{"formula": "CoIrNiTa", "sg": "I4̄m2", "xc": "MACE-MPA-0 (machine-learned potential)", "formation energy [eV per atom]": -0.35}
{"formula": "amorphous Al₀.₆Si₀.₄O₁.₇", "xc": "r²SCAN+rVV10", "remark": "a learned potential made the glass", "electronic dielectric constant": 2.53, "static dielectric constant": 6.45}
{"formula": "GaPSSe₃", "sg": "P1", "xc": "r²SCAN+rVV10 and r²SCAN", "largest shear thickness coupling k2 [%]": 0.5, "largest clamped film e31f [C/m²]": 0.15, "largest harvesting figure [GPa]": 0.27}
{"formula": "IrNbS₄", "sg": "Pmn2₁", "case": "for T = 600 K", "xc": "r²SCAN+rVV10", "median free path (heat carriers) [nm]": 32, "median speed (heat carriers) [km/s]": 2.8, "median lifetime (heat carriers) [ps]": 11}